Computed values

BiInAu in P4/nmm, No. 129; SevenNet-0 (machine-learned potential); volume of the unit cell 165.2 Å³; number of formula units Z 2
WSi in P2₁3, No. 198; r2SCAN meta-GGA; cell volume V 114.6 Å³; number of formula units Z 4
VCl₃ in R-3, No. 148; r2SCAN+rVV10; unit cell volume (hexagonal axes, Z = 6) 533.4 Å³
Fe₅K₂S₆ in F222, No. 22; r2SCAN meta-GGA; cell volume 1174 Å³; number of atoms in the cell 52; volume per atom 22.58 Å³